At the r²SCAN level, La4CTe (C2/c) shows a density of states at the Fermi level of 0.71 per eV per atom.
At the r²SCAN level, ZrW6Mo5 (Immm) shows a density of states at the Fermi level of 0.43 per eV per atom.
According to r²SCAN, Mg5Zn2Sn (I4/mcm) has a density of states at the Fermi level of 0.37 per eV per atom.
At the r²SCAN level, CaMgZn17 (R3m) shows a density of states at the Fermi level of 0.27 per eV per atom.
According to r²SCAN, La10MgGa9O30 (P-1) has a density of states at the Fermi level of 0.35 per eV per atom.
According to r2SCAN+rVV10, Sb17S27 (P1) has a density of states at the Fermi level of 0.16 per eV per atom.
According to r²SCAN, antiperovskite La3SnC has a density of states at the Fermi level of 0.48 per eV per atom.
According to r²SCAN, TaNi5Pt6 (Cmmm) has a density of states at the Fermi level of 0.78 per eV per atom.
According to r²SCAN, Sc2GaSi (P2_1/m) has a density of states at the Fermi level of 0.61 per eV per atom.
At the r²SCAN level, Ca3Ga3Al (C2/m) shows a density of states at the Fermi level of 0.50 per eV per atom.
According to r²SCAN, Sc2Mn2Ge2C (C2/m) has a density of states at the Fermi level of 0.43 per eV per atom.
At the r²SCAN level, Mo2C (R-3m) shows a density of states at the Fermi level of 0.49 per eV per atom.
At the r²SCAN level, LuPdAl (P-62m) shows a density of states at the Fermi level of 0.57 per eV per atom.
At the r²SCAN level, ZrFePd6 (P4/mmm) shows a density of states at the Fermi level of 0.30 per eV per atom.
At the r2SCAN+rVV10 level, Rb2AgU3Se8 (Cm) shows a density of states at the Fermi level of 0.14 per eV per atom.
At the r²SCAN level, YPu5P6 (C2/m) shows a density of states at the Fermi level of 0.88 per eV per atom.